First-principles data

r2SCAN run on ReB2-type WB2 (P63/mmc) finished: energy above hull = 0.0 meV/atom, cohesive energy = 7.15 eV/atom, states at Fermi level = 0.11 per eV per atom, unenhanced Sommerfeld coefficient = 0.75 mJ/(mol K²), density = 11.93 g/cm³, formation energy with spin-orbit coupling = -0.356 eV/atom; vs experimental value: WB2 (hexagonal): density 12.75 g/cm³
r²SCAN+rVV10 run on a-(TiO2)0.722(Bi2O3)0.111(PbO)0.167 (remark: a learned potential made the glass) finished: vibrational entropy at 300 K = 2.62 k_B per atom, zero-point energy = 65.5 meV/atom